Computed values

CuGa$_3$As$_2$Te$_2$ [P$\bar{4}$m2, No. 115] by r2SCAN+rVV10 => formation energy from the elements -0.4 eV per atom
In2AlGa5P6Bi2 [Pm] by PBEsol => formation energy from the elements -0.1 eV per atom